* BeGa2O4 (I-4, #82): DFT (r2SCAN) volume of the unit cell (14 atoms) 150.4 Å³
* Zr2V3Ir (P63/mmc): DFT (r2SCAN) volume of the unit cell 198.0 Å³, number of atoms in the cell 12